{"compound": "ordered Rb0.25Li0.75TaO3", "space_group": "Im-3", "method": "r2SCAN shifted to the HSE06 gap", "optical absorption edge at 10 μm⁻¹ (direct transitions only) [eV]": 4.64, "α_direct at λ = 589 nm [per μm]": 0.00, "theoretical maximum power conversion efficiency of a 0.5 μm thick solar cell from direct absorption [%]": 0.0}
{"compound": "double perovskite CrO6Sr2Ta", "method": "r2SCAN+U shifted to the HSE06 gap", "optical absorption edge at 10 μm⁻¹ (direct transitions only) [eV]": 4.98, "α_direct at λ = 589 nm [per μm]": 0.00, "theoretical maximum power conversion efficiency of a 0.5 μm thick solar cell from direct absorption [%]": 0.0}
{"compound": "Br6KLuRb2", "space_group": "Fm-3m", "method": "r2SCAN+rVV10 shifted to the HSE06 gap", "optical absorption edge at 10 μm⁻¹ (direct transitions only) [eV]": 5.96, "α_direct at λ = 589 nm [per μm]": 0.00, "theoretical maximum power conversion efficiency of a 0.5 μm thick solar cell from direct absorption [%]": 0.0}
{"compound": "double perovskite Ba2CaO6Te", "method": "r2SCAN shifted to the HSE06 gap", "optical absorption edge at 10 μm⁻¹ (direct transitions only) [eV]": 6.49, "α_direct at λ = 589 nm [per μm]": 0.00, "theoretical maximum power conversion efficiency of a 0.5 μm thick solar cell from direct absorption [%]": 0.0}